Computed values

- GeO7Sc2Si (space group Cm): MACE-MPA-0+D3(BJ) (machine-learned potential) cell volume (22 atoms) 266.8 Å³, volume per atom 12.13 Å³
- KLaO6SnZr (space group I-4): DFT-r2SCAN cell volume (Z = 2) 271.9 Å³
- RhSn (space group P213): PET-MAD-S 1.6 (machine-learned potential) cell volume 136.5 Å³, number of formula units Z 4
- Gd3TaO7 (gadolinium tantalum oxide) (space group Cmcm): DFT-r2SCAN cell volume (44 atoms) 595.3 Å³
- Sr2CaRhS6 (strontium calcium rhodium sulfide) (space group P2_1/c): DFT-r2SCAN cell volume (Z = 2) 451.1 Å³, volume per atom 22.55 Å³
- orthorhombic cesium lead bromide: PET-MAD-S 1.6 (machine-learned potential) cell volume 769.6 Å³, number of atoms in the cell 20
- intermetallic Ba3ZnAl4 (space group P6_3mc): DFT-r2SCAN cell volume 467.8 Å³, number of atoms in the cell 16
- Ba3In2O6 (barium indium oxide) (space group I4/mmm): DFT-r2SCAN cell volume (Z = 2) 382.4 Å³, volume per atom 17.38 Å³
- TaVSe5 (tantalum vanadium selenide) (space group Pm): DFT-PBEsol cell volume 194.0 Å³, number of atoms in the cell 7, volume per atom 27.71 Å³
- ZrTe5 (zirconium pentatelluride) (space group Cmcm): PBE+D3(BJ) cell volume (Z = 4) 770.3 Å³, volume per atom 32.10 Å³
- K2NF7 (space group P-1): DFT-r2SCAN cell volume 357.0 Å³, number of atoms in the cell 20
- Cs2ZnNp2S6 (space group C2/m): r2SCAN+rVV10 cell volume 663.7 Å³, number of formula units Z 2
- intermetallic Lu3RuGa2Zn3 (space group P-62m): r2SCAN+SOC cell volume 166.5 Å³, number of atoms in the cell 9
- RbYNiCl6 (rubidium yttrium nickel chloride) (space group P312): r2SCAN+U+rVV10 cell volume (Z = 1) 267.5 Å³
- intermetallic Co2NiGa3 (space group P4/mmm): PET-OMat-S (machine-learned potential) cell volume (Z = 1) 72.71 Å³
- LiInO2 (space group R-3m): DFT-PBEsol cell volume (hexagonal axes, Z = 3) 162.0 Å³